| crystal | symmetry | system | theory | result |
|---|---|---|---|---|
| NaBaLaCl6 | P-31c | - | r2SCAN+rVV10 | zz component of the Cl electric-field-gradient tensor in its principal axis system 2.59 ×10²¹ V/m²; EFG asymmetry parameter η at the Cl site 0.95; Cl quadrupolar coupling magnitude 5.11 MHz; highest ν_NQR(Cl) 2.92 MHz |
| tetragonal ordered Mg0.25Hg0.25Cd0.5S | I-42m | Cd(Hg), growth conditions most conducive to defect formation | r2SCAN+rVV10 with HSE06 band edges | formation energy with the Fermi level at midgap -0.10 eV |
| NaBr(100) (Fm-3m) on a BaZrN2(001) (P4/nmm) substrate | - | - | r2SCAN+rVV10 | interface separation energy 0.650 J m-2; shortest interatomic distance across the interface 2.81 Å; interfacial dipole 1.81 eV |
| cubic Li2ZnSn | Fm-3m | - | HSE06 + spin-orbit coupling | intrinsic S at 300 K 1 uV/K; intrinsic S at 600 K 3 uV/K; intrinsic S at 900 K 5 uV/K |